DFT results

CrCsP2S4Se3 (space group C2) by r2SCAN+rVV10 -> distance to the convex hull 1 meV atom⁻¹, atomization energy per atom 3.57 eV/atom, density 3.46 g/cc
CsBiCo2Cl8 (space group R-3) by r2SCAN+U+rVV10 -> distance to the convex hull 55 meV atom⁻¹, density 3.73 g/cc, DFT+SOC formation energy -1.239 eV/atom
BaF8MgZn2 (space group P-1) by DFT-r2SCAN -> distance to the convex hull 97 meV atom⁻¹, atomization energy per atom 4.37 eV/atom, density 4.36 g/cc
I6PuRbTl2 (space group R3) by r2SCAN+rVV10 -> distance to the convex hull 51 meV atom⁻¹, atomization energy per atom 2.96 eV/atom, density 5.25 g/cc, DFT+SOC formation energy -1.111 eV/atom
AgBrH (space group Fmmm) by r2SCAN+rVV10 -> distance to the convex hull 59 meV atom⁻¹, atomization energy per atom 2.56 eV/atom, density 4.85 g/cc
Tl3LaY2Te6 (space group C2/m) by r2SCAN+rVV10 -> distance to the convex hull 3 meV atom⁻¹, atomization energy per atom 4.18 eV/atom, density 6.67 g/cc, DFT+SOC formation energy -1.227 eV/atom
C10H12N2O3S (space group P-1) by r2SCAN+rVV10 -> distance to the convex hull 331 meV atom⁻¹, atomization energy per atom 4.64 eV/atom, density 1.52 g/cc
CaCuF5 (space group C2/c) by DFT-r2SCAN -> distance to the convex hull 9 meV atom⁻¹, atomization energy per atom 4.24 eV/atom, density 3.42 g/cc
AgBa2H6Na (space group Fm-3m) by DFT-r2SCAN -> distance to the convex hull 48 meV atom⁻¹, atomization energy per atom 2.60 eV/atom, density 4.66 g/cc
O5V3 (space group P-1) by r2SCAN+U -> distance to the convex hull 0.0 meV atom⁻¹, density 4.69 g/cc [measured: O5V3 (low-temperature phase, P2/c): density = 4.72 g/cm³ (298 K, calculated from X-ray cell)]
Ac2PaRb2Se6 (space group C2/m) by r2SCAN+rVV10 -> distance to the convex hull 57 meV atom⁻¹, atomization energy per atom 4.89 eV/atom, density 5.38 g/cc, DFT+SOC formation energy -1.937 eV/atom
ordered Rb0.5K0.5VCl4 (space group R-3) by r2SCAN+U+rVV10 -> distance to the convex hull 90 meV atom⁻¹, density 2.39 g/cc
Na2SO4·8H2O (space group P-1) by r2SCAN+rVV10 -> distance to the convex hull 0.0 meV atom⁻¹, atomization energy per atom 3.76 eV/atom, density 1.85 g/cc
Ca2NiO6Pa (space group C2/m) by r2SCAN+U -> distance to the convex hull 118 meV atom⁻¹, density 6.02 g/cc, DFT+SOC formation energy -2.945 eV/atom
InNaO7P2 (space group P21/c) by DFT-r2SCAN -> distance to the convex hull 0.0 meV atom⁻¹, atomization energy per atom 5.10 eV/atom, density 3.70 g/cc
Ba2HfO4 (space group I4/mmm) by DFT-r2SCAN -> distance to the convex hull 0.0 meV atom⁻¹, atomization energy per atom 6.54 eV/atom, density 7.34 g/cc, DFT+SOC formation energy -3.421 eV/atom